Formula	Space group	Theory	ΔEf [eV per atom]
Ni3Co	No. 44	GGA-PBEsol	0.02
Ag2PtCa8	No. 8	r²SCAN	-0.29